Calculated properties

compound, space group, system, method, remark, result
BaCa2LaNi, #123, -, DFT (r2SCAN), -, interband ε2 (0.5 eV) 48; interband ε2 (0.75 eV) 32; interband ε2 (1 eV) 26; interband ε2 (1.25 eV) 21; interband ε2 (1.5 eV) 17; interband ε2 (2 eV) 15
TiNbTe, #129, -, PET-OMAD-S (machine-learned potential), doubtful: it includes the strain energy of another functional's geometry, energy of formation -0.47 eV/atom
Nb4AuAl, Cmmm, -, DFT (r2SCAN), -, states at Fermi level with spin-orbit coupling 0.74 per eV per atom
YScInN3, #59, "Ge-on-In substitution (Ge_In), 1 out of 8", DFT (r2SCAN), -, substitution energy 1.87 eV
pyrite PtN2, -, "(100) slab, top layer N, then Pt, from the bulk band edges", DFT (r2SCAN), -, surface electron affinity 3.96 eV
Ga3As2Sb, #146, "neutral vacant Ga site (Va_Ga) (site 4 of 4), 24-atom host supercell", AM05, "doubtful: the moment doesn't fit the electron count, so bands are partly filled on this k-mesh", net spin moment of the cell 0.773 μB; largest spin moment on one atom 0.119 μB
BaMgSe2, #62, -, hybrid DFT (HSE06), -, theoretical band gap 2.52 eV
Ca5PdAu4, #123, -, DFT (r2SCAN), -, mean Bader basin volume (Ca) 13.7 Å³; mean Bader basin volume (Pd) 30.5 Å³; mean Bader basin volume (Au) 32.9 Å³